DFT results

We ran r²SCAN on CuNi2S4 [Fd-3m] and found that its magnetic moment per formula unit is 1.00 μB. We ran r²SCAN on Mo4Nb5Ni [P4/mmm] and found that its net magnetic moment is 0.00 μB/formula unit. When La2MgMoO6 [R-3] is calculated with LDA+U (remark: another spin order may be lower), the magnetic moment is 2.0 μB per formula unit. We ran r²SCAN on BaNi2Te2 [I4/mmm] and found that its net magnetic moment is 0.00 μB per formula unit.